First-principles data

We ran HSE06 with spin-orbit coupling where it matters, at 300 K on AsSScSe2 [Pnma] and found that its HSE06 electron DOS mass is 1.35 m_e.
When Tl2BeCl4 [Pnma] (carriers: electrons) is calculated with HSE06 with spin-orbit coupling where it matters, at 300 K, the HSE06 electron DOS mass is 3.49 m_e.